DFT results

Task: estimate the r2SCAN meta-GGA result for TbFeAl (Amm2, No. 38).
Answer: unit cell volume 447.4 Å³ and number of atoms in the cell 24

Task: estimate the r2SCAN meta-GGA result for BeZnSeTe (R3m).
Answer: unit cell volume (hexagonal axes, Z = 6) 548.8 Å³

Q: What does MACE-MPA-0+D3(BJ) (machine-learned potential) give for In2Ga5N7 (R3m)?
A: The unit cell volume (hexagonal axes) is 528.3 Å³, the number of formula units Z is 3 and the volume per atom is 12.58 Å³.

Task: estimate the r2SCAN meta-GGA result for Ca2Ni3PdSn4 (P-4m2, No. 115).
Answer: unit cell volume (Z = 1) 202.8 Å³

Q: What does PET-OMAD-S (machine-learned potential) give for LaZn (Pm-3m)?
A: The unit cell volume (2 atoms) is 49.72 Å³.

Q: What does r2SCAN meta-GGA give for Sr12Pd7 (P-6, No. 174)?
A: The unit cell volume is 606.9 Å³, the number of atoms in the cell is 19 and the volume per atom is 31.94 Å³.

Q: What does r2SCAN+U give for Fe2ThUO6 (Pmc2_1, No. 26)?
A: The unit cell volume (20 atoms) is 247.8 Å³.

Task: estimate the MACE-MPA-0 (machine-learned potential) result for MnFe3B4 (Pm).
Answer: unit cell volume (8 atoms) 62.41 Å³

Q: What does r2SCAN+rVV10 give for Cs2WS4 (Pmn2_1, No. 31)?
A: The unit cell volume is 473.1 Å³ and the number of atoms in the cell is 14.

Task: estimate the PET-MAD-S 1.6 (machine-learned potential) result for BaCu2InSn (I-4m2, No. 119).
Answer: unit cell volume 235.3 Å³ and number of formula units Z 2

Q: What does r2SCAN+rVV10 give for SrCaCdBr6 (P-31c, No. 163)?
A: The unit cell volume is 587.5 Å³ and the number of atoms in the cell is 18.

Q: What does RPBE give for cubic PbZrO3 (Pm-3m, No. 221)?
A: The unit cell volume (Z = 1) is 74.79 Å³.